Calculated properties

HSE06 with r2SCAN's spin-orbit shift run on WTeS/HfSeS van der Waals heterostructure finished: theoretical Eg(bottom layer) = 1.411 eV, theoretical Eg(top layer) = 1.649 eV
HSE06 with r2SCAN's spin-orbit shift run on ZrS2 on MoTe2 (remark: unreliable, as it has next to no gap) finished: theoretical Eg(bottom layer) = 1.37 eV, theoretical Eg(top layer) = 1.98 eV
HSE06 with r2SCAN's spin-orbit shift run on ZrNCl/ZrSe2 van der Waals heterostructure finished: theoretical Eg(bottom layer) = 1.08 eV, theoretical Eg(top layer) = 2.88 eV
HSE06 with r2SCAN's spin-orbit shift run on PtSeS/WSeS van der Waals heterostructure finished: theoretical Eg(bottom layer) = 1.904 eV, theoretical Eg(top layer) = 2.111 eV
HSE06 with r2SCAN's spin-orbit shift run on HfNCl/GaS van der Waals heterostructure finished: theoretical Eg(bottom layer) = 3.297 eV, theoretical Eg(top layer) = 3.373 eV
HSE06 with r2SCAN's spin-orbit shift run on ZrSSe on HfS2 finished: theoretical Eg(bottom layer) = 2.007 eV, theoretical Eg(top layer) = 1.376 eV